DFT results

[r2SCAN meta-GGA] AlScTeO6 (space group P-31c, #163): quadrupole coupling size (O) = 6.37 MHz, highest NQR line (O) = 1.77 MHz
[r²SCAN+U] TiCoF6 (space group R-3, #148): quadrupole coupling size (Ti) = 1.56 MHz, highest NQR line (Ti) = 0.335 MHz, field gradient Vzz (F) = 8.73 ×10²¹ V/m², field gradient's asymmetry (F) = 0.12
[r²SCAN+rVV10] (NF4)(BF4) (tetrafluoroammonium tetrafluoroborate) (space group Pbcm, #57): quadrupole coupling size (N) = 0.050 MHz, highest NQR line (N) = 0.039 MHz
[r2SCAN meta-GGA] LaPdGe (space group P-6m2): quadrupole coupling size (Pd) = 316 MHz, highest NQR line (Pd) = 94.8 MHz, field gradient Vzz (Ge) = 8.95 ×10²¹ V/m², field gradient's asymmetry (Ge) = 0.00, quadrupole coupling size (Ge) = 42.4 MHz, highest NQR line (Ge) = 7.07 MHz
[r²SCAN+rVV10] ZnTbCsSe3 (space group Cmcm, #63): quadrupole coupling size (Zn) = 11.3 MHz, highest NQR line (Zn) = 3.38 MHz
[r²SCAN+rVV10] TiAs2Te6 (space group C2/m, #12): quadrupole coupling size (As) = 37.5 MHz, highest NQR line (As) = 18.9 MHz
[r2SCAN meta-GGA] Ac2CN2S2 (space group C2/m, #12): quadrupole coupling size (N) = 0.599 MHz, highest NQR line (N) = 0.461 MHz, field gradient Vzz (S) = -0.47 ×10²¹ V/m², field gradient's asymmetry (S) = 0.03, quadrupole coupling size (S) = 0.783 MHz, highest NQR line (S) = 0.392 MHz
[r2SCAN meta-GGA] Nb2VIr9 (space group P4/mmm): quadrupole coupling size (V) = 0.190 MHz, highest NQR line (V) = 0.041 MHz
[r2SCAN meta-GGA] Ir5Mg2GeB2 (space group P4/mbm, #127): quadrupole coupling size (Ge) = 44.1 MHz, highest NQR line (Ge) = 7.35 MHz, field gradient Vzz (B) = 0.25 ×10²¹ V/m², quadrupole coupling size (B) = 0.249 MHz
[r2SCAN meta-GGA] Co2VMg (space group P4/mmm, #123): quadrupole coupling size (V) = 2.44 MHz, highest NQR line (V) = 0.522 MHz, field gradient Vzz (Co) = -2.77 ×10²¹ V/m², field gradient's asymmetry (Co) = 0.00, quadrupole coupling size (Co) = 28.2 MHz, highest NQR line (Co) = 6.03 MHz
[r2SCAN meta-GGA] Eu2NH (space group R-3m): quadrupole coupling size (N) = 0.317 MHz, highest NQR line (N) = 0.238 MHz, field gradient Vzz (H) = 0.04 ×10²¹ V/m²
[r2SCAN meta-GGA] MgIrGe (space group P4/nmm): quadrupole coupling size (Ge) = 32.1 MHz, highest NQR line (Ge) = 5.36 MHz